First-principles data

Task: estimate the rev-vdW-DF2 result for ordered PtS1.25Te0.75 (space group Pm, No. 6).
Answer: near-Fermi-level density of states (DOS, window half-width ≈ 0.4 eV) 0.237 states/eV per atom

Task: estimate the r²SCAN result for Ti2Ni3Pt3 (space group Pmmm).
Answer: atomic volume 13.3 Å³ per atom

Task: estimate the r²SCAN result for Ba3Sr9Al4O16F4 (space group P422).
Answer: square root of the per-axis mean-square displacement (MSD) of Ba at 298 K 0.081 Å, square root of the per-axis mean-square displacement (MSD) of Sr at 298 K 0.079 Å, square root of the per-axis mean-square displacement (MSD) of Al at 298 K 0.066 Å, square root of the per-axis mean-square displacement (MSD) of O at 298 K 0.094 Å and square root of the per-axis mean-square displacement (MSD) of F at 298 K 0.096 Å

Q: What does r2SCAN+rVV10 give for LiBiO2 (space group Ibam, No. 72) (remark: has imaginary modes)?
A: The most imaginary phonon frequency is -107 cm⁻¹, the highest lattice vibrational frequency is 742 cm⁻¹ and the maximum ω_LO(Γ) is 742 cm⁻¹.

Task: estimate the r²SCAN result for ordered W1.5Mo1.5AlC2 (space group P-3m1, No. 164).
Answer: density ρ 10.48 g/cm³, average distance from each atom to its closest neighbor 2.230 Å, a 3.049 Å, c 18.54 Å and mean radius of the first coordination shell around the tungsten site 2.143 Å

Task: estimate the r²SCAN result for BaNi2Rh (space group R-3m, No. 166).
Answer: formation energy per atom -0.07 eV atom⁻¹

Q: What does r²SCAN give for CaMg14Sn (space group Amm2, No. 38)?
A: The Ca 3d PDOS at E_F (states/eV/Ca atom) is 0.79, the Sn 5s PDOS at E_F (states/eV/Sn atom) is 0.042 and the Sn 5p PDOS at E_F (states/eV/Sn atom) is 0.47.

Q: What does r²SCAN give for Pt2Ag (space group P63/mmc, No. 194)?
A: The magnetic moment is 0.00 μB per atom.

Task: estimate the r²SCAN result for Mn2Rh3Pt3 (space group Pmmm, No. 47).
Answer: magnetic moment 0.00 μB per atom

Task: estimate the HSE06 result for ScHO (space group Pnma, No. 62).
Answer: theoretical minimum direct band gap 3.71 eV, density ρ 3.46 g/cm³ and formation energy with respect to competing phases 24 meV/atom

Q: What does PET-OMat-S (machine-learned potential) give for CaAu2Ge2 (space group I4/mmm, No. 139)?
A: The lowest optical phonon frequency at Γ (imaginary shown as negative) is 11.58 cm⁻¹.

Task: estimate the r²SCAN result for CrFe2Ni (space group P4/mmm, No. 123) (under an applied pressure of 2.5 GPa) (remark: doubtful).
Answer: magnetic moment 0.46 μB per atom

Task: estimate the r²SCAN result for ScZr8 (space group P6/mmm, No. 191).
Answer: d_NN(Zr–Zr) 2.86 Å and d_NN(Sc–Sc) 3.16 Å

Q: What does r2SCAN+rVV10 give for Bi2SnTe4 (space group Cmcm, No. 63)?
A: The d_NN(Sn–Te) is 2.97 Å and the d_NN(Bi–Te) is 3.06 Å.

Q: What does r2SCAN+rVV10 give for amorphous Ge–Sb–Se (6 at.% Ge, 60 at.% Sb and 34 at.% Se) (remark: a learned potential made the glass)?
A: The density ρ is 5.708 g/cm³, the E is 28.190 GPa, the average number of nearest neighbors per atom is 2.887, the average nearest-neighbor bond length is 2.753 Å and the energy of formation from the elements is -0.027 eV atom⁻¹.

Q: What does r²SCAN give for Hf4Pt2In5 (space group P2/m, No. 10) ((001) biaxial strain, ε = -0.75%)?
A: The near-Fermi-level density of states (DOS, window half-width ≈ 0.4 eV) is 0.458 states/eV per atom, the energy difference ΔE with respect to the unstrained lattice is 1.424 meV/atom and the mean in-plane stress σ_∥ (positive = tensile) is -1.194 GPa.